DFT results

Formula  Space group  Theory  Result
Zn4RhY  F-43m, No. 216  DFT-r2SCAN  nearest-neighbour spacing d(Zn–Zn) 2.51 Å; shortest Rh–Zn distance 2.97 Å; shortest Y–Zn distance 2.98 Å
Al3ZnCa3Ge2  P-62m, No. 189  DFT-r2SCAN  shortest Al–Ge distance 2.74 Å; shortest Zn–Al distance 2.75 Å; shortest Ca–Zn distance 2.95 Å
ZrSc14Y  P4/mmm, No. 123  DFT-r2SCAN  shortest Sc–Zr distance 3.21 Å; nearest-neighbour spacing d(Sc–Sc) 3.22 Å; shortest Y–Sc distance 3.29 Å
Sc2RuZn2  I4/mmm  DFT-r2SCAN  nearest-neighbour spacing d(Zn–Zn) 2.62 Å; shortest Sc–Ru distance 2.74 Å
AgKPO4  Pna21, No. 33  DFT-r2SCAN  shortest P–O distance 1.51 Å; shortest Ag–O distance 2.12 Å; shortest K–O distance 2.65 Å
RuMgYb2O6  R-3, No. 148  DFT-r2SCAN  shortest Ru–O distance 1.96 Å; shortest Mg–O distance 2.06 Å; shortest Yb–O distance 2.22 Å
cubic Laves phase Co2Y  Fd-3m, No. 227  DFT-r2SCAN  nearest-neighbour spacing d(Co–Co) 2.54 Å; shortest Y–Co distance 2.97 Å
YLa2Sr  R3m, No. 160  DFT-r2SCAN  shortest La–Y distance 3.67 Å; nearest-neighbour spacing d(Sr–Sr) 3.85 Å
Al3Rh2NiTi2Hf  Amm2, No. 38  DFT-r2SCAN  shortest Ni–Al distance 2.39 Å; shortest Rh–Al distance 2.60 Å; shortest Ti–Rh distance 2.65 Å; shortest Hf–Rh distance 2.73 Å
Sn2PtCa  P21/m, No. 11  DFT-r2SCAN  shortest Pt–Sn distance 2.62 Å; shortest Ca–Sn distance 3.35 Å
V2CsSbO8  P-3, No. 147  DFT-r2SCAN  shortest V–O distance 1.61 Å; shortest Sb–O distance 1.97 Å; shortest Cs–O distance 3.22 Å
In2Y3La  Pmc21, No. 26  DFT-r2SCAN  shortest Y–In distance 3.08 Å; nearest-neighbour spacing d(La–La) 3.43 Å
PuRh3O6  Cmmm, No. 65  DFT-r2SCAN  shortest Rh–O distance 1.98 Å; shortest Pu–O distance 2.28 Å
AgTeSeBr  P21/c, No. 14  r²SCAN+rVV10  shortest Te–Se distance 2.58 Å; shortest Ag–Br distance 2.66 Å
Bi4Cu3La3  I-43d, No. 220  r²SCAN+rVV10  shortest Cu–Bi distance 2.79 Å; shortest La–Cu distance 3.07 Å
PtRhSr6  Amm2, No. 38  r²SCAN+rVV10  shortest Sr–Rh distance 3.00 Å; shortest Sr–Pt distance 3.04 Å